V-Co compound VCo2 (space group Immm), on the lattice of VPt2 by LDA (remark: doubtful) → density of electronic states g(E) within roughly 0.2 eV on either side of the Fermi level 1.771 states/eV per atom, mean Fermi speed 2.039 10⁵ m/s, spin polarization P close to the Fermi level -41.00 %, maximum spin magnetic moment on a single atom 1.249 μ_B
barium tungsten nitride (Ba3WN4) (space group Pbca) by HSE06 → magnetic moment per atom 0.0 Bohr magnetons per atom
bismuth indium sulfide (BiIn3S6) (space group P21/m) by r2SCAN + SOC → undoped thermopower at 900 K with ∇T along the direction of best electrical conduction -641 μV K⁻¹
Np-Rh-Zn compound NpRh3Zn2 (space group P-3m1) by r²SCAN → unscreened free-carrier plasma energy ħω_p 3.62 eV, smallest principal Drude plasma energy ħω_p 3.56 eV, first (lowest) plasmon energy 15.02 eV, solar-weighted absorptance of an optically thick sample 43 %, daylight transmittance of a 10 nm film 18 %, hyperbolic window width 0.00 eV
Fr2KSbH2F4 (space group I4/mmm) by HSE06 (remark: without LO-TO splitting) → maximum zone-center phonon frequency (no LO-TO splitting) 1163 1/cm
Ag3Sn2Ge3P6 (space group I-43m), at 300 K by r²SCAN → phonon thermal conductivity 1.0 W/m-K, lattice contribution to thermal conductivity in the isotopically pure limit 1.1 W/m-K, phonon thermal conductivity κph in grains of size 100 nm 0.84 W/m-K, lattice heat diffusivity 0.58 mm²/s, CV/V 1.80 MJ/(m³ K), anharmonic linewidth/frequency (heat-capacity-weighted, %) 2.8
Na2Ga2GeSe6 (space group Fdd2) by r2SCAN+rVV10 → me* 0.36 m_0
Ti4PdCu (space group Cmmm) by r²SCAN → perceptual lightness L* 83, CIE a* -2, color parameter b* 3, C* 3
barium nickel phosphide (BaNi8P4) (space group I4/m) by r²SCAN → shear modulus μ 67.8 GPa, Young modulus 177 GPa, Poisson's ratio ν 0.31, mass density 6.93 g/cm^3, inverse volume compressibility 154 GPa, A^U 0.21
cubic perovskite strontium ferrate(IV), +3% biaxial strain in the (110) plane by rVV10 → volume per atom 12 Å³/atom
Zr3Ta2N4 (space group P63/mmc) by PBEsol → bulk modulus B0 276 GPa
Sc-Ir-Sn compound ScIr2Sn2 (space group Pmmn), 193Ir Mössbauer effect by r²SCAN → site-averaged isomer shift δIS (rel. to Ir metal) -0.08 mm/s
BaCrTeO6 (space group C2) by r²SCAN → shear modulus μ 38 GPa, Young modulus 101 GPa
bismuth iron protactinium oxide (BiFe2PaO8) (space group I-4m2) by r2SCAN+U → E_form -2.0 eV per atom
a-Ge0.19Te0.44S0.37 by r2SCAN+rVV10 (remark: a learned potential made the glass; the alloy has partly unmixed; this method failed its lab check; its conductivities tend to be low) → thermal conductivity (Allen-Feldman, 100 K) 0.122 W/m-K, thermal conductivity (Allen-Feldman, 150 K) 0.131 W/m-K, thermal conductivity (Allen-Feldman, 200 K) 0.135 W/m-K, thermal conductivity (Allen-Feldman, 250 K) 0.137 W/m-K, thermal conductivity (Allen-Feldman, 400 K) 0.140 W/m-K, thermal conductivity (Allen-Feldman, 500 K) 0.141 W/m-K
C5H7Br2N5 (space group Pnma) by sX-LDA → me* 2.28 m_0
silver magnesium ruthenium oxide (Ag3Mg2RuO6) (space group C2/m) by r2SCAN shifted to the HSE06 gap → calculated absorption threshold measured from the band-gap energy 0.25 eV, photon energy hν at the 10 per micron onset of direct absorption 2.32 eV, direct optical absorption coefficient α at λ = 589 nm 0.66 per μm, ideal solar cell efficiency for a 0.5 μm thick absorber with direct absorption only 18.3 %
Zr-Ti compound Zr5Ti (space group P-62m) by r²SCAN → bulk modulus B0 97 GPa
cesium hydride(10-10) surface (space group P63/mmc), 18.6 Å film by LDA → surface formation energy 0.2 J m⁻²
tungsten vanadium oxide (WV2O6) (space group P42/mnm) by r²SCAN → magnetic moment per atom 0.4 Bohr magnetons per atom
SrMg2Zn2 (space group I4/mmm) by LDA → calculated energy gap 0.0 eV
amorphous Ge39Sb20Te41 by r2SCAN with HSE06's shift (remark: a learned potential made the glass; this method failed a lab check: Tauc gap, between like materials) → calculated Tauc band gap 0.403 eV
Rb2U3O8(IO3)4 (space group P-1) by r²SCAN → B/G 1.38, speed of longitudinal sound waves 2.73 km s⁻¹, speed of sound (transverse waves) 1.66 km s⁻¹, average sound speed v_avg 1.83 km s⁻¹, Debye temperature 211 K, minimum lattice thermal conductivity κ_min 0.50 W/m-K
Ca2CrHfO6 (space group P21/c) by r2SCAN+U → shear modulus μ 103 GPa, Young modulus 261 GPa, Poisson's ratio ν 0.26, mass density 5.82 g/cm^3, inverse volume compressibility 183 GPa, A^U 0.11